Computed values

When CsCl3 (R-3m, No. 166) is calculated with r²SCAN+rVV10+SOC, the unit-cell volume (hexagonal axes) is 367.4 Å³ and the number of atoms in the cell is 12.
When TiHfN2 (P-3m1, No. 164) is calculated with r²SCAN, the unit cell volume is 84.77 Å³ and the number of formula units Z is 2.
When AlW (Fd-3m, No. 227) is calculated with r²SCAN+D3(BJ)-ATM, the unit cell volume is 238.6 Å³ and the number of formula units Z is 8.
When CsBiC2O6 (C2/c, No. 15) is calculated with rev-vdW-DF2, the conventional cell volume (40 atoms) is 624.4 Å³ and the volume per atom is 15.61 Å³.
We ran PBE on UMg3N4 (I4/mmm, No. 139) and found that its cell volume V (16 atoms) is 185.9 Å³.
When pyrite-type osmium ditelluride is calculated with r²SCAN, the volume of the conventional unit cell is 267.4 Å³, the number of atoms in the cell is 12 and the volume per atom is 22.28 Å³.
We ran r²SCAN on SnGa2MgAs4 (I-42m, No. 121) and found that its cell volume V (Z = 2) is 401.5 Å³.
We ran LDA on In3Lu (Pm-3m, No. 221) and found that its unit-cell volume (Z = 1) is 88.19 Å³.
When AlZnON (Pmc21, No. 26) is calculated with r²SCAN, the volume of the conventional unit cell (8 atoms) is 88.16 Å³.
When β-NaFeO2-type zinc germanium nitride is calculated with PBE, the unit cell volume is 189.3 Å³ and the number of atoms in the cell is 16.
We ran r²SCAN+rVV10 on Rb2Hg3Te4 (Pbcn) and found that its volume of the conventional unit cell is 1283 Å³ and its number of formula units Z is 4.
When Heusler SnPt2Sc is calculated with r²SCAN, the volume of the unit cell (16 atoms) is 283.5 Å³ and the volume per atom is 17.72 Å³.
We ran BLYP on NbTaO5 (Pm, No. 6) and found that its volume of the conventional unit cell is 101.4 Å³ and its number of formula units Z is 1.
When Zr2Cu3KO6 (C2/m, No. 12) is calculated with r²SCAN, the unit cell volume (24 atoms) is 354.0 Å³.
We ran rVV10 on C2H4S2 (Pna21) and found that its volume of the unit cell (32 atoms) is 431.3 Å³ and its volume per atom is 13.48 Å³.
We ran r²SCAN on SnZn3Pb4Se4Te4 (C2/m, No. 12) and found that its conventional cell volume (32 atoms) is 891.6 Å³.
When BaAcO2I (I4mm) is calculated with PBEsol, the unit-cell volume is 262.0 Å³ and the number of formula units Z is 2.
When CsMg6BF16 (C2/m, No. 12) is calculated with r²SCAN, the unit cell volume (96 atoms) is 1329 Å³.
We ran PBEsol on VTi3N4 (Pm-3m, No. 221) and found that its cell volume V (Z = 1) is 72.84 Å³ and its volume per atom is 9.104 Å³.
We ran PBEsol on HgLa2GeO6 (P4/mmm, No. 123) and found that its volume of the unit cell (Z = 1) is 135.6 Å³ and its volume per atom is 13.56 Å³.
When FeGaO3 (gallium ferrite) (R32, No. 155) is calculated with PBEsol (remark: not the ground state), the volume of the conventional unit cell (hexagonal axes, Z = 6) is 298.1 Å³.
When altaite (lead telluride) is calculated with PBE, the unit cell volume is 283.5 Å³, the number of atoms in the cell is 8 and the volume per atom is 35.44 Å³.
We ran optB86b-vdW on WMo4C5 (P-6m2) and found that its conventional cell volume is 103.7 Å³ and its number of formula units Z is 1.
We ran OFR2 on ScInPbCl6 (P312) and found that its unit cell volume (Z = 1) is 271.1 Å³.